First-principles data

orthorhombic Sn3Ca2Ba (Cmcm, No. 63) was studied in r2SCAN, where its total spin moment equals 0.00 μB/formula unit.